At the DFT (r2SCAN) level, CdRb2SiTe4 (space group I-42m, #121) shows a cell volume of 575.9 Å³, a number of atoms in the cell of 16 and a volume per atom of 35.99 Å³.
According to hybrid DFT (HSE06), AgTi (space group Pmma, #51) has a cell volume (Z = 2) of 69.46 Å³ and a volume per atom of 17.36 Å³.
According to OFR2, chalcopyrite-type zinc silicon diphosphide has a cell volume of 299.8 Å³ and a number of formula units Z of 4.
At the r²SCAN+rVV10 level, InNbF8 (space group P2/c) shows a cell volume of 278.4 Å³, a number of atoms in the cell of 20 and a volume per atom of 13.92 Å³.
According to DFT (r2SCAN), CuAuS (space group Cmcm, #63) has a cell volume (Z = 4) of 222.6 Å³.
At the DFT (r2SCAN) level, Pb3BaS4 (space group P4/mmm, #123) shows a cell volume (Z = 1) of 226.8 Å³.
According to DFT (r2SCAN), NiPd4Pt3 (space group I4/mmm) has a cell volume (Z = 2) of 235.0 Å³ and a volume per atom of 14.69 Å³.
At the DFT (r2SCAN) level, Pr2Y3Pt3 (space group P-421c) shows a cell volume of 821.1 Å³, a number of formula units Z of 4 and a volume per atom of 25.66 Å³.
At the DFT (r2SCAN) level, rhombohedral lanthanum aluminium oxide (space group R-3c, #167) shows a cell volume (hexagonal axes) of 326.7 Å³ and a number of formula units Z of 6.
According to DFT (r2SCAN), PdNiSrSb2 (space group P4/nmm, #129) has a cell volume of 222.3 Å³ and a number of formula units Z of 2.
At the DFT (r2SCAN) level, Ga6Fe6Sc (space group Immm, #71) shows a cell volume (26 atoms) of 363.5 Å³.
At the DFT (r2SCAN) level, InBiSe (space group R-3m, #166) shows a cell volume (hexagonal axes, 18 atoms) of 617.0 Å³.
According to DFT (PBEsol), ordered CuGaSe1.5S0.5 (space group I4/mmm, #139) has a cell volume (16 atoms) of 276.6 Å³.
According to CHGNet 0.3.0 (machine-learned potential), Zn2SeS (space group P-4m2) has a cell volume of 87.16 Å³ and a number of formula units Z of 1.
According to r²SCAN+rVV10, AgCu2SbTe4 (space group I-42m) has a cell volume (16 atoms) of 465.3 Å³.
According to DFT (r2SCAN), GaW2Ta (space group P4/mmm, #123) has a cell volume (Z = 1) of 64.29 Å³.
At the PET-OMAD-S (machine-learned potential) level, RuIr (space group R-3m) shows a cell volume (hexagonal axes, 6 atoms) of 82.18 Å³.
At the DFT (PBEsol) level, Zn2CdCu3O6 (space group P3m1, #156) (remark: doubtful) shows a cell volume of 144.2 Å³, a number of formula units Z of 1 and a volume per atom of 12.02 Å³.
According to DFT (r2SCAN), sodium hydroselenide (space group Cc, #9) has a cell volume (Z = 4) of 299.2 Å³.
At the SOGGA11 level, WTiCSi (space group R3m, #160) shows a cell volume (hexagonal axes, Z = 3) of 162.9 Å³.
At the r²SCAN+rVV10 level, Bi2CdCa2 (space group Cmc2_1, #36) shows a cell volume of 614.4 Å³ and a number of atoms in the cell of 20.
At the SevenNet-l3i5 (machine-learned potential) level, La3BaTe4 (space group Cmmm, #65) shows a cell volume (Z = 2) of 590.8 Å³.
At the DFT (PBEsol) level, TaRuAs (space group F-43m) shows a cell volume of 206.3 Å³, a number of formula units Z of 4 and a volume per atom of 17.19 Å³.
At the TM level, PdSn (space group Pnma) (remark: doubtful: the cell isn't fully relaxed) shows a cell volume (Z = 4) of 151.2 Å³.